Calculated properties

We ran PET-OMat-S+D3(BJ) (machine-learned potential) on Cs2KInI4 in P2/m, no. 10 and found that its volume of the unit cell (Z = 1) is 392.5 Å³ and its volume per atom is 49.07 Å³.